We ran DFT (r2SCAN) on orthorhombic ErMoC$_2$ (space group Pnma, no. 62) and found that its elastic constant C$_{44}$ is 124 GPa, its elastic constant C$_{55}$ is 138 GPa and its elastic constant C$_{66}$ is 124 GPa.
When tetragonal Na$_5$Dy$_4$Si$_4$O$_{16}$F (space group I-4, no. 82) is calculated with DFT (r2SCAN), the elastic constant C$_{16}$ is -7.0 GPa.
When Y2Te3 (space group C2/m) is calculated with r2SCAN+rVV10, the elastic constant C$_{44}$ is 26.2 GPa, the elastic constant C$_{55}$ is 27.3 GPa, the elastic constant C$_{66}$ is 23.9 GPa, the elastic constant C$_{15}$ is -7.9 GPa, the elastic constant C$_{25}$ is 6.6 GPa and the elastic constant C$_{35}$ is -0.4 GPa.
We ran DFT (r2SCAN) on rhombohedral Al$_6$C$_3$N$_2$ (space group R-3m, no. 166) and found that its elastic constant C$_{11}$ is 349 GPa, its elastic constant C$_{12}$ is 120 GPa, its elastic constant C$_{13}$ is 60.6 GPa, its elastic constant C$_{33}$ is 420 GPa, its elastic constant C$_{44}$ is 103 GPa and its elastic constant C$_{14}$ is -0.7 GPa.
When Y4Rh3Pd (space group P4/mmm) is calculated with DFT (r2SCAN), the elastic constant C$_{11}$ is 155 GPa, the elastic constant C$_{12}$ is 85.2 GPa, the elastic constant C$_{13}$ is 92.5 GPa, the elastic constant C$_{33}$ is 149 GPa, the elastic constant C$_{44}$ is 36.2 GPa and the elastic constant C$_{66}$ is 32.3 GPa.
We ran DFT (r2SCAN) on Sn3(PO4)F3 (space group R3) and found that its elastic constant C$_{15}$ is 2.2 GPa.
We ran r2SCAN+U on triclinic MgCrO$_3$ (space group P-1, no. 2) and found that its elastic constant C$_{11}$ is 340 GPa, its elastic constant C$_{12}$ is 146 GPa, its elastic constant C$_{13}$ is 100 GPa, its elastic constant C$_{22}$ is 322 GPa, its elastic constant C$_{23}$ is 94.6 GPa and its elastic constant C$_{33}$ is 283 GPa.
We ran DFT (r2SCAN) on Ba3Au2Si4 (space group C2/m) and found that its elastic constant C$_{46}$ is -1.4 GPa.